Task: estimate the r2SCAN result for the 119Sn Mössbauer spectrum of SnPtPrLi (F-43m).
Answer: δ_IS (Sn, rel. to CaSnO3 or SnO2) 1.65 mm/s and quadrupole splitting ΔE_Q of Sn 0.00 mm/s

Task: estimate the r2SCAN result for the 119Sn Mössbauer spectrum of SnRh4Mg2Y (R-3m).
Answer: δ_IS (Sn, rel. to CaSnO3 or SnO2) 1.29 mm/s, quadrupole splitting ΔE_Q of Sn 0.30 mm/s, principal component of the electric field gradient at the tin site -3.58 ×10²¹ V/m² and Sn-site field-gradient asymmetry parameter 0.00

Q: What does r2SCAN give for the 119Sn Mössbauer spectrum of Sc4SnCSb (Cmcm)?
A: The δ_IS (Sn, rel. to CaSnO3 or SnO2) is 1.75 mm/s, the quadrupole splitting ΔE_Q of Sn is 0.39 mm/s, the principal component of the electric field gradient at the tin site is -4.67 ×10²¹ V/m² and the Sn-site field-gradient asymmetry parameter is 0.02.

Q: What does r2SCAN give for the 119Sn Mössbauer spectrum of CrSnGeO6 (P42nm)?
A: The δ_IS (Sn, rel. to CaSnO3 or SnO2) is 0.09 mm/s, the quadrupole splitting ΔE_Q of Sn is -0.49 mm/s, the principal component of the electric field gradient at the tin site is 5.93 ×10²¹ V/m² and the Sn-site field-gradient asymmetry parameter is 0.04.

Task: estimate the r2SCAN result for the 119Sn Mössbauer spectrum of SnPd3Ca2Ge4 (P-4m2).
Answer: δ_IS (Sn, rel. to CaSnO3 or SnO2) 1.77 mm/s, quadrupole splitting ΔE_Q of Sn 0.55 mm/s, principal component of the electric field gradient at the tin site -6.61 ×10²¹ V/m² and Sn-site field-gradient asymmetry parameter 0.00

Task: estimate the r2SCAN+rVV10 result for the 119Sn Mössbauer spectrum of SnKFrS3 (C2/m).
Answer: δ_IS (Sn, rel. to CaSnO3 or SnO2) 1.30 mm/s, quadrupole splitting ΔE_Q of Sn 1.38 mm/s, principal component of the electric field gradient at the tin site -14.6 ×10²¹ V/m² and Sn-site field-gradient asymmetry parameter 0.95

Q: What does r2SCAN give for the 119Sn Mössbauer spectrum of SnGa3Mg3 (Cmmm)?
A: The δ_IS (Sn, rel. to CaSnO3 or SnO2) is 2.16 mm/s, the quadrupole splitting ΔE_Q of Sn is 0.55 mm/s, the principal component of the electric field gradient at the tin site is -6.63 ×10²¹ V/m² and the Sn-site field-gradient asymmetry parameter is 0.24.

Q: What does r2SCAN+rVV10 give for the 119Sn Mössbauer spectrum of cubic antiperovskite SnSr3O?
A: The δ_IS (Sn, rel. to CaSnO3 or SnO2) is 1.70 mm/s and the quadrupole splitting ΔE_Q of Sn is 0.00 mm/s.

Q: What does r2SCAN give for the 119Sn Mössbauer spectrum of Sn2ZnSc2 (P4/mbm)?
A: The δ_IS (Sn, rel. to CaSnO3 or SnO2) is 1.86 mm/s, the quadrupole splitting ΔE_Q of Sn is 1.43 mm/s, the principal component of the electric field gradient at the tin site is -16.9 ×10²¹ V/m² and the Sn-site field-gradient asymmetry parameter is 0.33.

Task: estimate the r2SCAN result for the 119Sn Mössbauer spectrum of SnCo2Sc2 (C2/c).
Answer: δ_IS (Sn, rel. to CaSnO3 or SnO2) 1.60 mm/s, quadrupole splitting ΔE_Q of Sn 0.88 mm/s, principal component of the electric field gradient at the tin site -10.5 ×10²¹ V/m² and Sn-site field-gradient asymmetry parameter 0.24

Task: estimate the r2SCAN result for the 119Sn Mössbauer spectrum of Heusler SnNi2U.
Answer: δ_IS (Sn, rel. to CaSnO3 or SnO2) 1.55 mm/s, quadrupole splitting ΔE_Q of Sn -0.16 mm/s, principal component of the electric field gradient at the tin site 1.90 ×10²¹ V/m² and Sn-site field-gradient asymmetry parameter 0.00

Task: estimate the r2SCAN result for the 119Sn Mössbauer spectrum of SnRh5Mg4 (P4/mmm).
Answer: δ_IS (Sn, rel. to CaSnO3 or SnO2) 1.21 mm/s, quadrupole splitting ΔE_Q of Sn 0.42 mm/s, principal component of the electric field gradient at the tin site -5.12 ×10²¹ V/m² and Sn-site field-gradient asymmetry parameter 0.00

Task: estimate the r2SCAN+rVV10 result for the 119Sn Mössbauer spectrum of SnAs2Te4 (R-3m).
Answer: δ_IS (Sn, rel. to CaSnO3 or SnO2) 3.32 mm/s, quadrupole splitting ΔE_Q of Sn 0.00 mm/s, principal component of the electric field gradient at the tin site 0.008 ×10²¹ V/m² and Sn-site field-gradient asymmetry parameter 0.00

Task: estimate the r2SCAN+rVV10 result for the 119Sn Mössbauer spectrum of SnGaAgTe4 (I-4).
Answer: δ_IS (Sn, rel. to CaSnO3 or SnO2) 1.92 mm/s, quadrupole splitting ΔE_Q of Sn 0.09 mm/s, principal component of the electric field gradient at the tin site -1.13 ×10²¹ V/m² and Sn-site field-gradient asymmetry parameter 0.00

Q: What does r2SCAN give for the 119Sn Mössbauer spectrum of Nb2MoSn (P42/mmc)?
A: The δ_IS (Sn, rel. to CaSnO3 or SnO2) is 1.37 mm/s, the quadrupole splitting ΔE_Q of Sn is 0.27 mm/s, the principal component of the electric field gradient at the tin site is -3.09 ×10²¹ V/m² and the Sn-site field-gradient asymmetry parameter is 0.51.

Task: estimate the r2SCAN result for the 119Sn Mössbauer spectrum of SnZr2SiTe2 (P-4m2).
Answer: δ_IS (Sn, rel. to CaSnO3 or SnO2) 1.77 mm/s, quadrupole splitting ΔE_Q of Sn 1.88 mm/s, principal component of the electric field gradient at the tin site -22.6 ×10²¹ V/m² and Sn-site field-gradient asymmetry parameter 0.00